First-principles data

## Cr₂Rh₉Zn (P4/mmm, #123)
DFT-r2SCAN results
nearest neighbours (Cr–Rh): 2.63 Å
nearest neighbours (Rh–Rh): 2.66 Å
nearest neighbours (Rh–Zn): 2.67 Å

## ZrGeO4 (I41/a), Ge on Zr's site
r²SCAN with HSE06 band edges results
remark: further charges may be stable
zero phonon line (hole capture at charge -2): 3.48 eV
relaxation energy (hole capture at charge -2): 1.16 eV
mean phonon energy (hole capture at charge -2): 53 meV
lower bound on the Huang Rhys factor (hole capture at charge -2): 21.9
classical barrier to nonradiative capture (hole capture at charge -2): 1.17 eV
emission peak if radiative (hole capture at charge -2): 2.33 eV

## MnGe₂O₆ (C2/c, #15)
r²SCAN+U results
elastic constant (C46): -11.7 GPa

## CsCaIBr₂ (I4/mcm, #140)
r²SCAN+rVV10 results
mean electron mass: 1.00 m_e

## CaAgSI (R3̄m, #166)
rVV10 results
elastic constant C13: 17.32 GPa
elastic constant C33: 41.91 GPa
elastic constant C44: 9.47 GPa
Poisson's ratio (Hill average): 0.304

## LaZn₉Ga₃ (C2/m, #12)
DFT-r2SCAN results
permittivity at 633 nm (ε1): -24
permittivity at 633 nm (ε2): 38

## Ca₄AgZn₂ (I4/mmm, #139)
DFT-r2SCAN results
quadrupole coupling size (Ca): 2.19 MHz
highest NQR line (Ca): 0.469 MHz
field gradient's asymmetry (Ag): 0.00

## Zn5Ge (Cmmm)
DFT-r2SCAN results
permittivity at 633 nm (ε1): -38
permittivity at 633 nm (ε2): 27

## LaScCu₂Si₂ (P3̄m1, #164), (101̄2) facet, Si termination above Cu
DFT-r2SCAN results
tensile surface stress averaged over directions: 1.1 N/m

## Y3InN2 (P63/mmc)
r²SCAN with the coupling to phonons results
Sommerfeld coefficient γ in r2SCAN, with any correction for spin-orbit coupling: 7.50 mJ/(mol K²)

## ScAlCO (R3̄m, #166)
DFT-r2SCAN results
highest phonon frequency: 786 cm-1
highest longitudinal phonon frequency at gamma: 785 cm-1
mean phonon frequency: 420 cm-1
Debye temperature of the mean phonon frequency: 806 K
widest phonon gap: 0 cm-1
zero point energy: 78.1 meV/atom

## KV(CO3)2 (P-1)
r²SCAN+U results
electron density of states mass: 7.6 m_e
effective density of conduction states at 300 K: 5.2e+20 per cm³
distance to the next conduction band of its spin: 1.19 eV
hole mass: 22 m_e
hole density of states mass: 21 m_e
effective density of valence states at 300 K: 2.5e+21 per cm³